- MoNi2Al (space group P4/mmm), +3% shear strain between [110] and [001]: PBEsol lowest optical phonon at the zone centre (negative if imaginary) 162.1 cm⁻¹
- Ga1 In2 N5 Y2 (space group R-3m): CHGNet 0.3.0 (machine-learned potential) lowest optical phonon at the zone centre (negative if imaginary) -200.5 cm⁻¹
- Sn2 Ti1 Zr5 (space group I4/mmm): r²SCAN lowest optical phonon at the zone centre (negative if imaginary) 44.03 cm⁻¹
- LaYO3 (space group Imma): r²SCAN lowest optical phonon at the zone centre (negative if imaginary) -59.45 cm⁻¹, mean electronic relative permittivity 4.250, long-wavelength refractive index (mean over directions) 2.062
- Rh5Ge3 (space group Cmmm): r²SCAN lowest optical phonon at the zone centre (negative if imaginary) -71.49 cm⁻¹
- Ir1 Mo2 Rh1 (space group P4/mmm), +2.4% biaxial strain in the (001) plane: PBEsol lowest optical phonon at the zone centre (negative if imaginary) 119.6 cm⁻¹
- Cd1 Ga1 Sr1 Zn2 (space group I4mm): PET-MAD-S 1.6 (machine-learned potential) lowest optical phonon at the zone centre (negative if imaginary) 48.97 cm⁻¹
- Ge1 Se5 Sn4 (space group I4): r²SCAN lowest optical phonon at the zone centre (negative if imaginary) -41.98 cm⁻¹
- As1 Ba1 O6 Sb1 Sr1 (space group Cm): PBEsol lowest optical phonon at the zone centre (negative if imaginary) 33.27 cm⁻¹, mean electronic relative permittivity 6.658, long-wavelength refractive index (mean over directions) 2.580
- Hg1 Te2 Zn1 (space group P3m1): r²SCAN lowest optical phonon at the zone centre (negative if imaginary) 17.11 cm⁻¹
- C2 La2 Ni1 (space group I4/mmm): PBEsol lowest optical phonon at the zone centre (negative if imaginary) 74.47 cm⁻¹
- Ag1 Pd1 Sc4 (space group Cmmm): r²SCAN lowest optical phonon at the zone centre (negative if imaginary) 35.33 cm⁻¹